r2SCAN+U+rVV10 run on Br6Li2Mo (R-3, No. 148) finished: magnetic moment = 2.00 μB per formula unit
r2SCAN run on LaOTi (P4/nmm, No. 129) (remark: another spin order may be lower) finished: magnetic moment = 1.13 μB per formula unit
r2SCAN run on BFe2Sc4Si3 (Cm, No. 8) finished: magnetic moment = 0.19 μB per formula unit
PBEsol run on NaCuMnTe2 (P3m1) (remark: other calculations of this phase find no net moment) finished: magnetic moment = 4.98 μB per formula unit
r2SCAN run on AlNb3O9 (Pmc21, No. 26) finished: magnetic moment = 0.00 μB per formula unit
r2SCAN run on B2Ni2Tc (Pmmm, No. 47) finished: magnetic moment = 0.00 μB per formula unit
r2SCAN run on BePt2 (P4/mmm, No. 123) finished: magnetic moment = 0.00 μB per formula unit
r2SCAN run on Tc4W (I4/m, No. 87) finished: magnetic moment = 0.00 μB per formula unit
r2SCAN run on NiPtSi2 (P21/m, No. 11) finished: magnetic moment = 0.00 μB per formula unit
r2SCAN+rVV10 run on Te5Tl4U (I4/m, No. 87) finished: magnetic moment = 1.74 μB per formula unit
r2SCAN+rVV10 run on Bi2La2Sr (P4/mbm, No. 127) finished: magnetic moment = 0.00 μB per formula unit
r2SCAN run on AlNSc2 (P63/mmc, No. 194) finished: magnetic moment = 0.00 μB per formula unit
r2SCAN+rVV10 run on F6H2LiMn (P-1, No. 2) (remark: the magnetic order is undecided) finished: magnetic moment = 0.00 μB per formula unit
r2SCAN run on Li2Te3U (C2/m, No. 12) finished: magnetic moment = 2.00 μB per formula unit
r2SCAN+rVV10 run on GeLa3Sb (Cmcm, No. 63) finished: magnetic moment = 1.03 μB per formula unit
r2SCAN+rVV10 run on Li4S4Sn (I-42m, No. 121) finished: magnetic moment = 0.00 μB per formula unit
rSCAN run on H6LiMnTl2 (P-3m1, No. 164) (remark: another spin order may be lower) finished: magnetic moment = 2.0 μB per formula unit
rev-vdW-DF2 run on β-GaS finished: magnetic moment = 0.00 μB per formula unit
r2SCAN run on Cr2TiO5 (C2/c) finished: magnetic moment = 0.00 μB per formula unit
PBEsol run on Fe2MnNiPt2 (P4mm, No. 99) (remark: not the ground state) finished: magnetic moment = 10.57 μB per formula unit
r2SCAN run on C4CrTaTi4 (P3m1, No. 156) (remark: another spin order may be lower) finished: magnetic moment = 2.44 μB per formula unit
r2SCAN-L run on pyrite-type RhSe2 finished: magnetic moment = 0.00 μB per formula unit
PBEsol run on Cu2InMnSe4 (I-42m, No. 121) finished: magnetic moment = 4.0 μB per formula unit
r2SCAN+U run on Ga3Pu(BO3)4 (C2) finished: magnetic moment = 5.0 μB per formula unit
r2SCAN run on CoFe3Rh4 (Im-3m, No. 229) finished: magnetic moment = 16.34 μB per formula unit
PBEsol run on FeNb3 (C2/m, No. 12) finished: magnetic moment = 0.23 μB per formula unit
PBE+U run on Ba3Eu2Hg5Sn (P-6m2, No. 187) (remark: another spin order may be lower) finished: magnetic moment = 14.86 μB per formula unit
r2SCAN run on HfMnMo2 (P4mm, No. 99) finished: magnetic moment = 0.00 μB per formula unit
r2SCAN run on Ta9W (R-3m, No. 166) finished: magnetic moment = 0.00 μB per formula unit
r2SCAN+rVV10 run on InNaSSe (P3m1, No. 156) finished: magnetic moment = 0.00 μB per formula unit
r2SCAN+rVV10 run on ZnSbCl7 (C2/m) finished: magnetic moment = 0.00 μB per formula unit
r2SCAN run on OSn3Ti5 (P63/mcm, No. 193) finished: magnetic moment = 0.00 μB per formula unit